{"formula": "Pd2RhIn3", "sg": "P-3m1", "xc": "DFT (LDA)", "unit cell volume [Å³]": 98.43, "number of formula units Z": 1}
{"formula": "Ge11TcTe8Se4", "sg": "P3m1", "xc": "r2SCAN+rVV10", "volume of the conventional unit cell [Å³]": 598.1, "number of formula units Z": 1}
{"formula": "VWRh6", "sg": "P4/mmm", "xc": "DFT-r2SCAN", "volume of the unit cell [Å³]": 110.2, "number of formula units Z": 1}
{"formula": "LiPtF6", "sg": "R-3", "xc": "r2SCAN+D3(BJ)+SOC", "unit cell volume (hexagonal axes, Z = 3) [Å³]": 292.3}
{"formula": "YFeSi", "sg": "P4/nmm", "xc": "DFT-r2SCAN", "unit-cell volume (Z = 2) [Å³]": 110.3}
{"formula": "Cs2PdBr2Cl3", "sg": "Immm", "xc": "HSEsol", "volume of the conventional unit cell [Å³]": 1109, "number of atoms in the cell": 32}
{"formula": "Ca3GeO5", "sg": "P-43m", "xc": "DFT-PBEsol", "unit cell volume (9 atoms) [Å³]": 127.5, "volume per atom [Å³]": 14.17}
{"formula": "Ga2SnGeS6", "sg": "Fdd2", "xc": "DFT-r2SCAN", "cell volume (160 atoms) [Å³]": 3910}
{"formula": "Na2PdIn2O6", "sg": "C2/m", "xc": "DFT-r2SCAN", "cell volume (Z = 2) [Å³]": 287.1}
{"formula": "TaRu5Si4", "sg": "P4/mmm", "xc": "WC", "unit-cell volume (10 atoms) [Å³]": 131.0}
{"formula": "Nb3Si2", "sg": "P4/mbm", "xc": "DFT-r2SCAN", "cell volume V (10 atoms) [Å³]": 158.8, "volume per atom [Å³]": 15.88}
{"formula": "BaGe2As2", "sg": "P42mc", "xc": "DFT-r2SCAN", "conventional cell volume [Å³]": 537.8, "number of atoms in the cell": 20, "volume per atom [Å³]": 26.89}